Simulation summary

We ran HSE on CsLi2Sb (Fm-3m) and found that its cell volume (Z = 4) is 448.5 Å³ and its volume per atom is 28.03 Å³.
When selenium (C2, #5) is calculated with vdW-DF-cx (remark: doubtful: it relaxed to a cell whose proportions differ from the given one's by over 8%), the volume of the conventional unit cell is 151.5 Å³ and the number of atoms in the cell is 6.